{"formula": "Cu4 Y5 Zn1", "sg": "P4/mmm, tetragonal", "xc": "r2SCAN meta-GGA", "electric field gradient V_zz at Zn [×10²¹ V/m²]": -0.67, "η of the EFG at Zn": 0.00, "magnitude of the Zn quadrupole coupling constant [MHz]": 1.97, "highest Zn NQR frequency [MHz]": 0.592}
{"formula": "PbGaTeO6", "sg": "P-31c", "xc": "r2SCAN meta-GGA", "electric field gradient V_zz at Pb [×10²¹ V/m²]": -6.71, "η of the EFG at Pb": 0.00, "electric field gradient V_zz at Ga [×10²¹ V/m²]": 2.46, "η of the EFG at Ga": 0.00, "magnitude of the Ga quadrupole coupling constant [MHz]": 10.2, "highest Ga NQR frequency [MHz]": 5.09}
{"formula": "Mn1 Ni1 O6 Sb1", "sg": "P-31c, trigonal", "xc": "r2SCAN+U", "electric field gradient V_zz at O [×10²¹ V/m²]": -6.50, "η of the EFG at O": 0.32, "magnitude of the O quadrupole coupling constant [MHz]": 4.02, "highest O NQR frequency [MHz]": 1.18}
{"formula": "Am2 Ga1 O7 Sb1", "sg": "Imma, orthorhombic", "xc": "r2SCAN meta-GGA", "electric field gradient V_zz at Ga [×10²¹ V/m²]": -5.04, "η of the EFG at Ga": 0.57, "magnitude of the Ga quadrupole coupling constant [MHz]": 20.8, "highest Ga NQR frequency [MHz]": 11.0, "electric field gradient V_zz at Sb [×10²¹ V/m²]": 12.7, "η of the EFG at Sb": 0.29}
{"formula": "K4ScPu3O12", "sg": "I4/m", "xc": "r2SCAN+U", "electric field gradient V_zz at K [×10²¹ V/m²]": 0.42, "η of the EFG at K": 0.53, "magnitude of the K quadrupole coupling constant [MHz]": 0.615, "highest K NQR frequency [MHz]": 0.322, "electric field gradient V_zz at Sc [×10²¹ V/m²]": -2.90, "η of the EFG at Sc": 0.20}
{"formula": "Al1 Co2 Fe2 In1 Ti2", "sg": "P-4m2, tetragonal", "xc": "r2SCAN meta-GGA", "electric field gradient V_zz at Fe [×10²¹ V/m²]": -3.53, "η of the EFG at Fe": 0.36, "electric field gradient V_zz at Co [×10²¹ V/m²]": 0.92, "η of the EFG at Co": 0.49, "magnitude of the Co quadrupole coupling constant [MHz]": 9.30, "highest Co NQR frequency [MHz]": 1.94}
{"formula": "C1 S2 V2", "sg": "R-3m, rhombohedral", "xc": "r2SCAN+rVV10", "electric field gradient V_zz at V [×10²¹ V/m²]": -1.55, "η of the EFG at V": 0.00, "magnitude of the V quadrupole coupling constant [MHz]": 1.95, "highest V NQR frequency [MHz]": 0.419, "electric field gradient V_zz at C [×10²¹ V/m²]": 0.29, "η of the EFG at C": 0.00}
{"formula": "K3Se2S", "sg": "P-62m", "xc": "r2SCAN+rVV10", "electric field gradient V_zz at Se [×10²¹ V/m²]": 62.6, "η of the EFG at Se": 0.00, "electric field gradient V_zz at S [×10²¹ V/m²]": 28.3, "η of the EFG at S": 0.00, "magnitude of the S quadrupole coupling constant [MHz]": 47.5, "highest S NQR frequency [MHz]": 23.8}
{"formula": "Cu1 Fr1 Pa1 Se3", "sg": "Cmcm, orthorhombic", "xc": "r2SCAN+rVV10", "electric field gradient V_zz at Fr [×10²¹ V/m²]": 15.3, "η of the EFG at Fr": 0.80, "electric field gradient V_zz at Cu [×10²¹ V/m²]": -0.33, "η of the EFG at Cu": 0.93, "magnitude of the Cu quadrupole coupling constant [MHz]": 1.74, "highest Cu NQR frequency [MHz]": 0.987}
{"formula": "B2 La1 N2 Rh2 Y1", "sg": "P4mm, tetragonal", "xc": "r2SCAN meta-GGA", "electric field gradient V_zz at Rh [×10²¹ V/m²]": 20.5, "η of the EFG at Rh": 0.06}
{"formula": "Na2 S6 Sr3 Th1", "sg": "C2/m, monoclinic", "xc": "r2SCAN+rVV10", "electric field gradient V_zz at Na [×10²¹ V/m²]": 0.168, "η of the EFG at Na": 0.26, "magnitude of the Na quadrupole coupling constant [MHz]": 0.422, "highest Na NQR frequency [MHz]": 0.213, "electric field gradient V_zz at Th [×10²¹ V/m²]": -3.18, "η of the EFG at Th": 0.61}
{"formula": "Al3 Sc2 Zr1", "sg": "Imma, orthorhombic", "xc": "r2SCAN meta-GGA", "electric field gradient V_zz at Zr [×10²¹ V/m²]": 2.15, "η of the EFG at Zr": 0.70, "magnitude of the Zr quadrupole coupling constant [MHz]": 9.16, "highest Zr NQR frequency [MHz]": 2.55}
{"formula": "Ga2 Ni4 Y1 Zn1", "sg": "R-3m, rhombohedral", "xc": "r2SCAN meta-GGA", "electric field gradient V_zz at Y [×10²¹ V/m²]": -3.72, "η of the EFG at Y": 0.00, "electric field gradient V_zz at Zn [×10²¹ V/m²]": -0.32, "η of the EFG at Zn": 0.00, "magnitude of the Zn quadrupole coupling constant [MHz]": 0.951, "highest Zn NQR frequency [MHz]": 0.285}
{"formula": "F6 In1 Ru1", "sg": "R-3, rhombohedral", "xc": "r2SCAN meta-GGA", "electric field gradient V_zz at In [×10²¹ V/m²]": -1.08, "η of the EFG at In": 0.00, "magnitude of the In quadrupole coupling constant [MHz]": 20.1, "highest In NQR frequency [MHz]": 3.35, "electric field gradient V_zz at Ru [×10²¹ V/m²]": 20.6, "η of the EFG at Ru": 0.00}
{"formula": "Ag4 Ba1 Ge1", "sg": "Cmcm, orthorhombic", "xc": "r2SCAN meta-GGA", "electric field gradient V_zz at Ba [×10²¹ V/m²]": 7.62, "η of the EFG at Ba": 0.00, "magnitude of the Ba quadrupole coupling constant [MHz]": 43.5, "highest Ba NQR frequency [MHz]": 21.8, "electric field gradient V_zz at Ge [×10²¹ V/m²]": -4.76, "η of the EFG at Ge": 0.36}
{"formula": "LiNiCl4", "sg": "P-1", "xc": "r2SCAN+U+rVV10", "electric field gradient V_zz at Li [×10²¹ V/m²]": -0.032, "η of the EFG at Li": 0.26, "magnitude of the Li quadrupole coupling constant [MHz]": 0.031, "highest Li NQR frequency [MHz]": 0.016, "electric field gradient V_zz at Ni [×10²¹ V/m²]": 1.37, "η of the EFG at Ni": 0.89}
{"formula": "Co5 Fe7 Y1", "sg": "Imm2, orthorhombic", "xc": "r2SCAN meta-GGA", "electric field gradient V_zz at Y [×10²¹ V/m²]": 0.08, "η of the EFG at Y": 0.61}
{"formula": "CsNpBr6", "sg": "R-3m", "xc": "r2SCAN+U", "electric field gradient V_zz at Cs [×10²¹ V/m²]": -1.34, "η of the EFG at Cs": 0.44, "magnitude of the Cs quadrupole coupling constant [MHz]": 0.111, "highest Cs NQR frequency [MHz]": 0.023, "electric field gradient V_zz at Br [×10²¹ V/m²]": 16.3, "η of the EFG at Br": 0.28}
{"formula": "Br6 K1 La1 Sr1", "sg": "P-31c, trigonal", "xc": "r2SCAN+rVV10", "electric field gradient V_zz at Br [×10²¹ V/m²]": -6.32, "η of the EFG at Br": 0.42, "magnitude of the Br quadrupole coupling constant [MHz]": 47.2, "highest Br NQR frequency [MHz]": 24.3}
{"formula": "Ba2 Nb4 O9 Ta1", "sg": "P4/mmm, tetragonal", "xc": "r2SCAN meta-GGA", "electric field gradient V_zz at Ba [×10²¹ V/m²]": -0.53, "η of the EFG at Ba": 0.00, "magnitude of the Ba quadrupole coupling constant [MHz]": 3.04, "highest Ba NQR frequency [MHz]": 1.52, "electric field gradient V_zz at Ta [×10²¹ V/m²]": -34.7, "η of the EFG at Ta": 0.00}
{"formula": "Be2 K2 O11 Si3 Zn2", "sg": "Imma, orthorhombic", "xc": "r2SCAN meta-GGA", "electric field gradient V_zz at Zn [×10²¹ V/m²]": 4.26, "η of the EFG at Zn": 0.92, "magnitude of the Zn quadrupole coupling constant [MHz]": 12.6, "highest Zn NQR frequency [MHz]": 3.37, "electric field gradient V_zz at Be [×10²¹ V/m²]": 0.26, "η of the EFG at Be": 0.81}
{"formula": "La1 Mg11 Rh1", "sg": "C2/m, monoclinic", "xc": "r2SCAN meta-GGA", "electric field gradient V_zz at La [×10²¹ V/m²]": -5.80, "η of the EFG at La": 0.92, "magnitude of the La quadrupole coupling constant [MHz]": 28.9, "highest La NQR frequency [MHz]": 5.63, "electric field gradient V_zz at Rh [×10²¹ V/m²]": -2.58, "η of the EFG at Rh": 0.21}
{"formula": "Ga2 La1 Ni2 Sc1", "sg": "P-3m1, trigonal", "xc": "r2SCAN meta-GGA", "electric field gradient V_zz at La [×10²¹ V/m²]": -9.45, "η of the EFG at La": 0.00, "magnitude of the La quadrupole coupling constant [MHz]": 47.1, "highest La NQR frequency [MHz]": 10.1, "electric field gradient V_zz at Sc [×10²¹ V/m²]": 1.79, "η of the EFG at Sc": 0.00}
{"formula": "Ag1 F8 K4 Rb3", "sg": "C2/m, monoclinic", "xc": "r2SCAN meta-GGA", "electric field gradient V_zz at Ag [×10²¹ V/m²]": 4.67, "η of the EFG at Ag": 0.36}
{"formula": "Au2 Bi6 Pd1", "sg": "P21/c, monoclinic", "xc": "r2SCAN+rVV10", "electric field gradient V_zz at Pd [×10²¹ V/m²]": 2.62, "magnitude of the Pd quadrupole coupling constant [MHz]": 41.8, "highest Pd NQR frequency [MHz]": 12.4}
{"formula": "Al2S2IBr", "sg": "Cm", "xc": "r2SCAN+rVV10", "electric field gradient V_zz at I [×10²¹ V/m²]": 52.5, "η of the EFG at I": 0.34, "magnitude of the I quadrupole coupling constant [MHz]": 874, "highest I NQR frequency [MHz]": 257, "electric field gradient V_zz at Br [×10²¹ V/m²]": 31.9, "η of the EFG at Br": 0.20}
{"formula": "ScHf2B6", "sg": "P6/mmm", "xc": "r2SCAN meta-GGA", "electric field gradient V_zz at Sc [×10²¹ V/m²]": 1.42, "η of the EFG at Sc": 0.00, "magnitude of the Sc quadrupole coupling constant [MHz]": 7.57, "highest Sc NQR frequency [MHz]": 1.62, "electric field gradient V_zz at Hf [×10²¹ V/m²]": 10.3, "η of the EFG at Hf": 0.00}
{"formula": "Cu1 Rh2 Y4", "sg": "R-3m, rhombohedral", "xc": "r2SCAN meta-GGA", "electric field gradient V_zz at Rh [×10²¹ V/m²]": -0.66, "η of the EFG at Rh": 0.00, "electric field gradient V_zz at Cu [×10²¹ V/m²]": 0.12, "η of the EFG at Cu": 0.00, "magnitude of the Cu quadrupole coupling constant [MHz]": 0.643, "highest Cu NQR frequency [MHz]": 0.322}
{"formula": "cobaltoblödite (Na2Co(SO4)2·4H2O)", "xc": "r2SCAN+U", "electric field gradient V_zz at Na [×10²¹ V/m²]": -0.68, "η of the EFG at Na": 0.35, "magnitude of the Na quadrupole coupling constant [MHz]": 1.71, "highest Na NQR frequency [MHz]": 0.871, "electric field gradient V_zz at Co [×10²¹ V/m²]": 10.2, "η of the EFG at Co": 0.87}
{"formula": "K1 O8 Pr1 S2", "sg": "P-1, triclinic", "xc": "r2SCAN meta-GGA", "electric field gradient V_zz at K [×10²¹ V/m²]": 2.00, "η of the EFG at K": 0.50, "magnitude of the K quadrupole coupling constant [MHz]": 2.92, "highest K NQR frequency [MHz]": 1.52}
{"formula": "Fe1 Rh1 S4", "sg": "P21/c, monoclinic", "xc": "r2SCAN meta-GGA", "electric field gradient V_zz at Fe [×10²¹ V/m²]": -2.62, "η of the EFG at Fe": 0.06, "electric field gradient V_zz at Rh [×10²¹ V/m²]": -2.67, "η of the EFG at Rh": 0.06}
{"formula": "F1 O2 Sb1 Sr1", "sg": "P21/m, monoclinic", "xc": "r2SCAN meta-GGA", "electric field gradient V_zz at Sr [×10²¹ V/m²]": 7.48, "η of the EFG at Sr": 0.24, "magnitude of the Sr quadrupole coupling constant [MHz]": 55.2, "highest Sr NQR frequency [MHz]": 9.16, "electric field gradient V_zz at Sb [×10²¹ V/m²]": -40.7, "η of the EFG at Sb": 0.48}